Calculated properties

Compound	Space group	System	Theory	Result	experiment
V3O7	C2/c	-	r2SCAN+U	isochoric heat capacity (50 K) 21 J/(mol K); isochoric heat capacity (100 K) 68 J/(mol K); isochoric heat capacity (200 K) 139 J/(mol K); isochoric heat capacity (298 K) 177 J/(mol K); isochoric heat capacity (600 K) 224 J/(mol K); isochoric heat capacity (1000 K) 239 J/(mol K)	-
InSeTeY	R3m, No. 160	-	r2SCAN+rVV10	vibrational entropy (50 K) 37.6 J/(mol K); vibrational entropy (100 K) 85.6 J/(mol K); vibrational entropy (200 K) 147.6 J/(mol K); vibrational entropy (298 K) 186.4 J/(mol K); vibrational entropy (600 K) 255.2 J/(mol K); vibrational entropy (1000 K) 306.0 J/(mol K)	-
Pd5Ti2	C2/c, No. 15	-	r2SCAN meta-GGA	energy above hull 92 meV/atom; cohesive energy 4.83 eV/atom; states at Fermi level 0.71 per eV per atom; unenhanced Sommerfeld coefficient 11.69 mJ/(mol K²); density 9.85 g/cm³	-
Al2IrSc	Cmcm, No. 63	-	r2SCAN meta-GGA	energy above hull 75 meV/atom; cohesive energy 5.49 eV/atom; states at Fermi level 0.56 per eV per atom; unenhanced Sommerfeld coefficient 5.24 mJ/(mol K²); density 7.02 g/cm³; formation energy with spin-orbit coupling -0.902 eV/atom	-
F6K2Mn	Fm-3m, No. 225	-	a learned potential, harmonic, on a structure that the potential relaxed and DFT didn't	ratio of the lowest phonon gap's upper edge to its lower (1 if there is no gap) by a learned potential 1.33; zero-point energy by a learned potential 51.1 meV per atom; vibrational entropy at 298 K by a learned potential 251.1 J/(mol K)	-
AuMoPd6	P4/mmm, No. 123	-	r2SCAN meta-GGA	energy above hull 0.0 meV/atom; cohesive energy 4.31 eV/atom; states at Fermi level 0.48 per eV per atom; unenhanced Sommerfeld coefficient 9.12 mJ/(mol K²); density 12.72 g/cm³; formation energy with spin-orbit coupling -0.103 eV/atom	-
Ag2AsS2	C2/m, No. 12	-	r2SCAN meta-GGA	vibrational entropy (50 K) 43.0 J/(mol K); vibrational entropy (100 K) 90.0 J/(mol K); vibrational entropy (200 K) 158.0 J/(mol K); vibrational entropy (298 K) 203.0 J/(mol K); vibrational entropy (600 K) 287.5 J/(mol K); vibrational entropy (1000 K) 350.5 J/(mol K)	-
Al2GaN3	C222, No. 21	-	PET-OMAD-S (machine-learned potential)	lowest optical phonon at the zone centre (negative if imaginary) 185.6 cm⁻¹; mean linear thermal expansion coefficient at 300 K 3.441 10⁻⁶/K; mean Grüneisen parameter at 300 K 0.787; heat capacity at constant pressure at 300 K 97.62 J/(mol K); entropy at 298.15 K 75.30 J/(mol K)	-
Mg4Rh5W	P4/mmm, No. 123	-	r2SCAN meta-GGA	energy above hull 102 meV/atom; cohesive energy 4.59 eV/atom; states at Fermi level 0.52 per eV per atom; unenhanced Sommerfeld coefficient 12.2 mJ/(mol K²); density 9.00 g/cm³; formation energy with spin-orbit coupling -0.388 eV/atom	-
As2BaO8Zn2	R-3, No. 148	-	r2SCAN meta-GGA	vibrational entropy (50 K) 26 J/(mol K); vibrational entropy (100 K) 84 J/(mol K); vibrational entropy (200 K) 195 J/(mol K); vibrational entropy (298 K) 285 J/(mol K); vibrational entropy (600 K) 478 J/(mol K); vibrational entropy (1000 K) 634 J/(mol K)	-
GaMg2O6V	R3, No. 146	-	r2SCAN meta-GGA	isochoric heat capacity (50 K) 17 J/(mol K); isochoric heat capacity (100 K) 59 J/(mol K); isochoric heat capacity (200 K) 137 J/(mol K); isochoric heat capacity (298 K) 181 J/(mol K); isochoric heat capacity (600 K) 228 J/(mol K); isochoric heat capacity (1000 K) 241 J/(mol K)	-
AlIr3Sc2	P6_3/mmc, No. 194	-	r2SCAN meta-GGA	energy above hull 84 meV/atom; cohesive energy 6.52 eV/atom; states at Fermi level 0.39 per eV per atom; unenhanced Sommerfeld coefficient 5.52 mJ/(mol K²); density 11.8 g/cm³; formation energy with spin-orbit coupling -1.015 eV/atom	-
fcc Cr	-	-	PBEsol+DMFT	electronic heat capacity coefficient γ 6.119 mJ/(mol K²)	Cr (Im-3m): Sommerfeld coefficient = 1.47 mJ/(mol K²) (low-temperature calorimetry)
GaMg4Ni	I4/mcm, No. 140	-	r2SCAN meta-GGA	energy above hull 87 meV/atom; cohesive energy 2.49 eV/atom; states at Fermi level 0.37 per eV per atom; unenhanced Sommerfeld coefficient 5.28 mJ/(mol K²); density 3.34 g/cm³	-
AgGeHf	I4/mmm, No. 139	-	r2SCAN meta-GGA	energy above hull 64 meV/atom; cohesive energy 4.77 eV/atom; states at Fermi level 0.23 per eV per atom; unenhanced Sommerfeld coefficient 1.65 mJ/(mol K²); density 11 g/cm³; formation energy with spin-orbit coupling -0.397 eV/atom	-
HfNbSe2Te2	C2/m, No. 12	+0.5% biaxial strain parallel to (100)	PBEsol+DMFT	electronic heat capacity coefficient γ 8.766 mJ/(mol K²)	-
Hf5MoN6	C2/m, No. 12	-	r2SCAN meta-GGA	energy above hull 105 meV/atom; cohesive energy 7.16 eV/atom; states at Fermi level 0.37 per eV per atom; unenhanced Sommerfeld coefficient 10.6 mJ/(mol K²); density 13.04 g/cm³; formation energy with spin-orbit coupling -1.637 eV/atom	-
CoGeNi	Pnma, No. 62	-	r2SCAN meta-GGA	energy above hull 68 meV/atom; cohesive energy 4.53 eV/atom; states at Fermi level 0.55 per eV per atom; unenhanced Sommerfeld coefficient 3.90 mJ/(mol K²); density 9.17 g/cm³	-
Ba3Bi2In4	C2/m, No. 12	-	r2SCAN+rVV10	energy above hull 83 meV/atom; cohesive energy 3.19 eV/atom; states at Fermi level 0.20 per eV per atom; unenhanced Sommerfeld coefficient 4.23 mJ/(mol K²); density 6.79 g/cm³; formation energy with spin-orbit coupling -0.704 eV/atom	-
La3Pt4Sn4	Immm, No. 71	-	r2SCAN meta-GGA	energy above hull 89 meV/atom; cohesive energy 5.32 eV/atom; states at Fermi level 0.56 per eV per atom; unenhanced Sommerfeld coefficient 14.4 mJ/(mol K²); density 10.23 g/cm³; formation energy with spin-orbit coupling -0.971 eV/atom	-
CInPd3	Pm-3m, No. 221	-	PBEsol+DMFT	electronic heat capacity coefficient γ 4.285 mJ/(mol K²)	-
CNb	P-62m, No. 189	-	PBEsol+DMFT	electronic heat capacity coefficient γ 4.526 mJ/(mol K²)	CNb (Fm-3m): Sommerfeld coefficient = 2.84 mJ/(mol K²) (nearly stoichiometric composition)
Li2MnScSe4	P2/m	-	r2SCAN meta-GGA	energy above hull 22 meV/atom; cohesive energy 3.97 eV/atom; states at Fermi level 0.20 per eV per atom; unenhanced Sommerfeld coefficient 3.84 mJ/(mol K²); density 4.50 g/cm³	-
ordered Fe3Al0.5Ga0.5Ge2	Immm, No. 71	-	PBEsol+DMFT	electronic heat capacity coefficient γ 124.32 mJ/(mol K²)	-
AlBaCuPd	R3m, No. 160	-	r2SCAN meta-GGA	energy above hull 8 meV/atom; cohesive energy 3.90 eV/atom; states at Fermi level 0.63 per eV per atom; unenhanced Sommerfeld coefficient 5.92 mJ/(mol K²); density 5.87 g/cm³	-
B3As2Sb	P3m1	-	r2SCAN meta-GGA	entropy at 298.15 K 103.92 J/(mol K)	-
Hf2WCr3	R-3m	-	r2SCAN meta-GGA	energy above hull 85 meV/atom; cohesive energy 5.15 eV/atom; states at Fermi level 0.43 per eV per atom; unenhanced Sommerfeld coefficient 6.12 mJ/(mol K²); density 12.27 g/cm³; formation energy with spin-orbit coupling 0.042 eV/atom	-
Ru2HfSi	Cmcm	-	r2SCAN meta-GGA	energy above hull 83 meV/atom; cohesive energy 6.67 eV/atom; states at Fermi level 0.57 per eV per atom; unenhanced Sommerfeld coefficient 5.40 mJ/(mol K²); density 11.39 g/cm³; formation energy with spin-orbit coupling -0.763 eV/atom	-
BaO6PbTe	P312, No. 149	-	r2SCAN, harmonic, at constant volume	harmonic heat capacity at 298 K by r2SCAN 174.6 J/(mol K)	-
B2 FeRh	-	-	r2SCAN meta-GGA	vibrational entropy (50 K) 3.8 J/(mol K); vibrational entropy (100 K) 17.4 J/(mol K); vibrational entropy (200 K) 43.0 J/(mol K); vibrational entropy (298 K) 61.0 J/(mol K); vibrational entropy (600 K) 94.6 J/(mol K); vibrational entropy (1000 K) 119.8 J/(mol K)	-
Ir4Sn3Sr2Zn	P-4m2, No. 115	-	r2SCAN meta-GGA	energy above hull 15 meV/atom; cohesive energy 4.82 eV/atom; states at Fermi level 0.37 per eV per atom; unenhanced Sommerfeld coefficient 8.8 mJ/(mol K²); density 10.59 g/cm³; formation energy with spin-orbit coupling -0.462 eV/atom	-
AlNaO8W2	C2/c, No. 15	-	r2SCAN meta-GGA	isochoric heat capacity (50 K) 46 J/(mol K); isochoric heat capacity (100 K) 103 J/(mol K); isochoric heat capacity (200 K) 178 J/(mol K); isochoric heat capacity (298 K) 217 J/(mol K); isochoric heat capacity (600 K) 269 J/(mol K); isochoric heat capacity (1000 K) 287 J/(mol K)	-